{"formula": "BeZn2P6", "sg": "Pna21", "xc": "DFT-r2SCAN", "magnetic moment per formula unit [μB]": 0.00}
{"formula": "ZrTcCoZn", "sg": "F4̄3m", "xc": "DFT-r2SCAN", "magnetic moment per formula unit [μB]": 1.6}
{"formula": "K₂Co₃V₂O₈(OH)₂", "sg": "C2/m", "xc": "r2SCAN+U", "magnetic moment per formula unit [μB]": 0.00}
{"formula": "RbHg2TiBr8", "sg": "P-1", "xc": "r2SCAN+U+rVV10", "magnetic moment per formula unit [μB]": 0.00}
{"formula": "Cd2ZnSe3", "sg": "Cmc21", "xc": "DFT-r2SCAN", "magnetic moment per formula unit [μB]": 0.00}
{"formula": "NaAg₃O₄", "sg": "Pm3̄n", "xc": "DFT-r2SCAN", "magnetic moment per formula unit [μB]": 0.00}
{"formula": "BaHg₃Cd₈S₁₂", "sg": "P1", "xc": "HSEsol", "magnetic moment per formula unit [μB]": 0.00}
{"formula": "CaNpF₆", "sg": "P2₁/m", "xc": "DFT-r2SCAN", "magnetic moment per formula unit [μB]": 0.00}